DFT results

triclinic C<sub>19</sub>H<sub>15</sub>NO<sub>3</sub>S (P-1) by r2SCAN+rVV10 shifted to the HSE06 gap → long-wavelength refractive index 1.97, optical dielectric constant 3.88, RI at 589 nm 2.16, long-wavelength birefringence 0.566, double refraction for 589 nm light 0.840, direct absorption onset at α = 1 μm⁻¹ 2.50 eV
tetragonal Ba2 O6 Sn1 V1 (I4/mmm) by r2SCAN+U shifted to the HSE06 gap → long-wavelength refractive index 2.11, optical dielectric constant 4.46, RI at 589 nm 2.17, long-wavelength birefringence 0.120, double refraction for 589 nm light 0.141, Abbe's number 25
tetragonal Ba8 Co1 O32 Si8 Ti3 (P4) by r2SCAN+U shifted to the HSE06 gap → long-wavelength refractive index 1.77, optical dielectric constant 3.15, RI at 589 nm 1.81, long-wavelength birefringence 0.060, double refraction for 589 nm light 0.063, Abbe's number 28
orthorhombic Bi2 O6 Se1 (Ccce) by r2SCAN shifted to the HSE06 gap+SOC → long-wavelength refractive index 2.27, optical dielectric constant 5.14, RI at 589 nm 2.36, long-wavelength birefringence 0.055, double refraction for 589 nm light 0.067, Abbe's number 19
monoclinic C<sub>4</sub>H<sub>3</sub>Cl<sub>2</sub>NS (P2<sub>1</sub>/c) by r2SCAN+rVV10 shifted to the HSE06 gap → long-wavelength refractive index 1.83, optical dielectric constant 3.34, RI at 589 nm 1.88, long-wavelength birefringence 0.372, double refraction for 589 nm light 0.426, Abbe's number 24
monoclinic Bi2 Ce1 Se6 Tl3 (C2/m) by r2SCAN+rVV10 shifted to the HSE06 gap → long-wavelength refractive index 3.11, optical dielectric constant 9.64, RI at 589 nm 3.46, long-wavelength birefringence 0.040, double refraction for 589 nm light 0.068, direct absorption onset at α = 1 μm⁻¹ 2.82 eV
monoclinic Hg1 K2 O4 Ti1 (C2) by r2SCAN shifted to the HSE06 gap → long-wavelength refractive index 1.85, optical dielectric constant 3.41, RI at 589 nm 1.89, long-wavelength birefringence 0.154, double refraction for 589 nm light 0.166, Abbe's number 31
gamma-GeSe (P63mc) by r2SCAN+rVV10 shifted to the HSE06 gap → long-wavelength refractive index 4.12, optical dielectric constant 17.0, RI at 589 nm 4.26, long-wavelength birefringence 0.777, double refraction for 589 nm light 0.151, direct absorption onset at α = 1 μm⁻¹ 0.83 eV; vs observed: GeSe (Pnma): refractive index = 4.25 (at 589 nm)
tetragonal Ba1 Li2 S4 Si1 (I-42m) by r2SCAN shifted to the HSE06 gap → long-wavelength refractive index 2.09, optical dielectric constant 4.37, RI at 589 nm 2.16, long-wavelength birefringence 0.000, double refraction for 589 nm light 0.000, Abbe's number 24
orthorhombic Hf4 N6 Sr1 (Cmcm) by r2SCAN shifted to the HSE06 gap → long-wavelength refractive index 2.80, optical dielectric constant 7.86, RI at 589 nm 3.04, long-wavelength birefringence 0.200, double refraction for 589 nm light 0.330, direct absorption onset at α = 1 μm⁻¹ 1.52 eV
triclinic C<sub>13</sub>H<sub>16</sub>N<sub>2</sub>O<sub>3</sub> (P-1) by r2SCAN+rVV10 shifted to the HSE06 gap → long-wavelength refractive index 1.79, optical dielectric constant 3.19, RI at 589 nm 1.84, long-wavelength birefringence 0.356, double refraction for 589 nm light 0.418, Abbe's number 19
rhombohedral B2 H8 Na1 Tl1 (R-3m) by r2SCAN shifted to the HSE06 gap → long-wavelength refractive index 1.77, optical dielectric constant 3.13, RI at 589 nm 1.81, long-wavelength birefringence 0.008, double refraction for 589 nm light 0.010, Abbe's number 30
hexagonal Ba4 C3 Cs3 F5 O9 (P6<sub>3</sub>mc) by r2SCAN shifted to the HSE06 gap → long-wavelength refractive index 1.60, optical dielectric constant 2.57, RI at 589 nm 1.62, long-wavelength birefringence 0.028, double refraction for 589 nm light 0.030, Abbe's number 69
monoclinic Ag1 Ba1 Se4 Ta1 (P2<sub>1</sub>/m) by r2SCAN+rVV10 shifted to the HSE06 gap → long-wavelength refractive index 2.60, optical dielectric constant 6.74, RI at 589 nm 2.91, long-wavelength birefringence 0.138, double refraction for 589 nm light 0.194, direct absorption onset at α = 1 μm⁻¹ 2.46 eV
rhombohedral Cd1 I4 Mg1 (R-3m) by r2SCAN shifted to the HSE06 gap+SOC → long-wavelength refractive index 2.13, optical dielectric constant 4.56, RI at 589 nm 2.22, long-wavelength birefringence 0.034, double refraction for 589 nm light 0.040, Abbe's number 19
orthorhombic Ga2 S5 Sr2 (Pbca) by r2SCAN shifted to the HSE06 gap → long-wavelength refractive index 2.23, optical dielectric constant 4.97, RI at 589 nm 2.32, long-wavelength birefringence 0.025, double refraction for 589 nm light 0.026, Abbe's number 19
CsLaZn2Br8 (R-3) by r2SCAN+rVV10 shifted to the HSE06 gap → long-wavelength refractive index 1.84, optical dielectric constant 3.40, RI at 589 nm 1.88, long-wavelength birefringence 0.017, double refraction for 589 nm light 0.020, Abbe's number 30
cubic Ca1 Cl12 Cs4 Sn3 (Im-3m) by r2SCAN+rVV10 shifted to the HSE06 gap → long-wavelength refractive index 1.99, optical dielectric constant 3.97, RI at 589 nm 2.20, direct absorption onset at α = 1 μm⁻¹ 2.40 eV, calculated E<sub>onset</sub> − E<sub>g</sub> 0.01 eV, direct absorption onset at α = 10 μm⁻¹ 2.83 eV
CsLi2BiI6 (R-3) by r2SCAN shifted to the HSE06 gap+SOC → long-wavelength refractive index 2.12, optical dielectric constant 4.49, RI at 589 nm 2.38, long-wavelength birefringence 0.080, double refraction for 589 nm light 0.155, direct absorption onset at α = 1 μm⁻¹ 2.62 eV
monoclinic C<sub>9</sub>H<sub>7</sub>AgBF<sub>4</sub>N<sub>7</sub> (P2<sub>1</sub>/m) by r2SCAN+rVV10 shifted to the HSE06 gap → long-wavelength refractive index 1.74, optical dielectric constant 3.04, RI at 589 nm 1.78, long-wavelength birefringence 0.402, double refraction for 589 nm light 0.453, Abbe's number 23
trigonal Cs1 F6 Ir1 Li1 (P312) by r2SCAN shifted to the HSE06 gap → long-wavelength refractive index 1.52, optical dielectric constant 2.31, RI at 589 nm 1.57, long-wavelength birefringence 0.032, double refraction for 589 nm light 0.073, direct absorption onset at α = 1 μm⁻¹ 2.24 eV
cubic Ce2 O7 Pa2 (Fd-3m) by r2SCAN shifted to the HSE06 gap → long-wavelength refractive index 2.90, optical dielectric constant 8.40, RI at 589 nm 1.70, direct absorption onset at α = 1 μm⁻¹ 0.95 eV, calculated E<sub>onset</sub> − E<sub>g</sub> 0.05 eV, direct absorption onset at α = 10 μm⁻¹ 1.05 eV
monoclinic Ir1 Na1 O4 Rb3 (C2/c) by r2SCAN shifted to the HSE06 gap → long-wavelength refractive index 1.84, optical dielectric constant 3.39, RI at 589 nm 1.93, long-wavelength birefringence 0.223, double refraction for 589 nm light 0.289, direct absorption onset at α = 1 μm⁻¹ 2.54 eV
trigonal Cl6 Cs1 Pd1 Sc1 (P312) by r2SCAN+rVV10 shifted to the HSE06 gap → long-wavelength refractive index 1.76, optical dielectric constant 3.10, RI at 589 nm 1.81, long-wavelength birefringence 0.033, double refraction for 589 nm light 0.045, Abbe's number 20
CdSc<sub>2</sub>S<sub>4</sub> thiospinel by r2SCAN shifted to the HSE06 gap → long-wavelength refractive index 2.48, optical dielectric constant 6.17, RI at 589 nm 2.69, direct absorption onset at α = 1 μm⁻¹ 2.16 eV, calculated E<sub>onset</sub> − E<sub>g</sub> 0.19 eV, direct absorption onset at α = 10 μm⁻¹ 3.55 eV
triclinic Na<sub>3</sub>VO<sub>2</sub>(HIO<sub>6</sub>)·5H<sub>2</sub>O (P-1) by r2SCAN+rVV10 shifted to the HSE06 gap → long-wavelength refractive index 1.69, optical dielectric constant 2.84, RI at 589 nm 1.71, long-wavelength birefringence 0.062, double refraction for 589 nm light 0.067, Abbe's number 33
rhombohedral O12 P3 W2 (R-3) by r2SCAN+U shifted to the HSE06 gap → long-wavelength refractive index 1.90, optical dielectric constant 3.61, RI at 589 nm 1.97, long-wavelength birefringence 0.047, double refraction for 589 nm light 0.066, direct absorption onset at α = 1 μm⁻¹ 1.39 eV
orthorhombic Cs2 Pa1 Se3 (Cmcm) by r2SCAN+rVV10 shifted to the HSE06 gap → long-wavelength refractive index 2.03, optical dielectric constant 4.11, RI at 589 nm 2.15, long-wavelength birefringence 0.099, double refraction for 589 nm light 0.271, direct absorption onset at α = 1 μm⁻¹ 2.04 eV
Heusler Fe<sub>2</sub>TiGe by r2SCAN shifted to the HSE06 gap → long-wavelength refractive index 4.42, optical dielectric constant 19.5, RI at 589 nm 5.32, direct absorption onset at α = 1 μm⁻¹ 1.79 eV, calculated E<sub>onset</sub> − E<sub>g</sub> 0.02 eV, direct absorption onset at α = 10 μm⁻¹ 2.17 eV
trigonal Ca1 Ir1 O6 Pd1 (P-31c) by r2SCAN shifted to the HSE06 gap → long-wavelength refractive index 2.69, optical dielectric constant 7.25, RI at 589 nm 3.51, long-wavelength birefringence 0.319, double refraction for 589 nm light 0.006, direct absorption onset at α = 1 μm⁻¹ 2.02 eV
monoclinic Cl6 Dy1 Rb3 (P2<sub>1</sub>/c) by r2SCAN+rVV10 shifted to the HSE06 gap → long-wavelength refractive index 1.61, optical dielectric constant 2.60, RI at 589 nm 1.63, long-wavelength birefringence 0.006, double refraction for 589 nm light 0.006, Abbe's number 45
monoclinic F11 Hf2 Na1 V1 (C2/m) by r2SCAN+U shifted to the HSE06 gap → long-wavelength refractive index 1.49, optical dielectric constant 2.23, RI at 589 nm 1.50, long-wavelength birefringence 0.041, double refraction for 589 nm light 0.049, Abbe's number 49